Computed values

formula, symmetry, method, ρ [g/cm^3], electronic DOS g(EF) [per eV per atom]
Sr2AuN, "Cmcm, No. 63", rev-vdW-DF2, 6.90, 0.098